Crystal & Space group & Functional & Remark & Result \\
\hline
PPt$_{2}$ & Fm-3m & PBE & - & energy of formation -0.23 eV per atom \\
AlGa$_{2}$In$_{2}$N$_{8}$Y$_{3}$ & C222 & revTPSS & doubtful: it includes the strain energy of another functional's geometry & energy of mixing from Y3In4AlN8 and Y3Ga4AlN8 in the C222 structure 50.69 meV/atom \\